DFT results

crystal & symmetry & functional & remark & result \\
\hline
Ir2ZrGa & P6_3/mmc & PBE & - & unit-cell volume 136.6 Å³; number of atoms in the cell 8 \\
TiNi4Au & F-43m & EAM (force field) & - & unit-cell volume 312.4 Å³; number of atoms in the cell 24 \\
Be2SnPbSb4 & I-4 & PBEsol & - & unit-cell volume 450.7 Å³; number of atoms in the cell 16; volume per atom 28.17 Å³ \\
CsGaS2 & I4/mcm & r2SCAN & - & unit-cell volume 451.1 Å³; number of atoms in the cell 16; volume per atom 28.19 Å³ \\
CaZnO2 & R3m & MACE-MPA-0+D3(BJ) (machine-learned potential) & - & unit-cell volume (hexagonal axes, Z = 3) 177.9 Å³; volume per atom 14.83 Å³ \\
CdInAsS & R3m & r2SCAN & - & unit-cell volume (hexagonal axes, Z = 3) 324.6 Å³ \\
NiAs-type CoS & - & r2SCAN & - & unit-cell volume 49.30 Å³; number of formula units Z 2 \\
Mn2Au4Pd3 & C2/m & r2SCAN+rVV10 & not the ground state & unit-cell volume (18 atoms) 284.6 Å³ \\
Zn3S2Se & R3m & r2SCAN & - & unit-cell volume (hexagonal axes, 18 atoms) 370.9 Å³ \\
N & R-3c & r2SCAN+rVV10 & - & unit-cell volume (hexagonal axes) 967.7 Å³; number of atoms in the cell 48 \\
ZrS2 & P2_1/c & MACE-MPA-0 (machine-learned potential) & - & unit-cell volume (12 atoms) 245.9 Å³; volume per atom 20.49 Å³ \\
chalcopyrite MgSiP2 & I-42d & r2SCAN & - & unit-cell volume 332.4 Å³; number of formula units Z 4 \\